First-principles data

With r2SCAN+rVV10, we obtain for a-Zr₀.₂₉Ti₀.₂₈Sr₀.₂₃Si₀.₂Ox (remark: a learned potential made the glass) a harmonic heat capacity at 100 K of 0.218 kJ/(kg K), a harmonic heat capacity at 150 K of 0.330 kJ/(kg K), a harmonic heat capacity at 200 K of 0.417 kJ/(kg K), a harmonic heat capacity at 250 K of 0.483 kJ/(kg K), a harmonic heat capacity at 300 K of 0.534 kJ/(kg K) and a harmonic heat capacity at 400 K of 0.601 kJ/(kg K).